Simulation summary

1. La2Cu2Sn (P4/mbm, no. 127): DFT-r2SCAN volume of the unit cell (10 atoms) 238.4 Å³, volume per atom 23.84 Å³
2. Ba2InAsO6 (P4/mmm): DFT-r2SCAN volume of the unit cell (10 atoms) 136.9 Å³
3. CeBiNSe2 (P4/nmm, no. 129): r2SCAN+rVV10 volume of the unit cell (10 atoms) 238.8 Å³
4. rutile MnF2 (P42/mnm, no. 136): AM05 (remark: not the ground state) volume of the unit cell 79.08 Å³, number of atoms in the cell 6, volume per atom 13.18 Å³
5. TiV4Mo (F-43m, no. 216): PET-OMat-S (machine-learned potential) volume of the unit cell (24 atoms) 349.1 Å³, volume per atom 14.55 Å³
6. R8 Ge (R-3): DFT (LDA) volume of the unit cell (hexagonal axes) 475.5 Å³, number of atoms in the cell 24, volume per atom 19.81 Å³
7. BeB2C2 (Pmmn, no. 59): DFT-HSE06 volume of the unit cell 154.4 Å³, number of atoms in the cell 20, volume per atom 7.720 Å³
8. PdAuBi4Sb4 (C222, no. 21): DFT-PBE volume of the unit cell (Z = 2) 575.4 Å³, volume per atom 28.77 Å³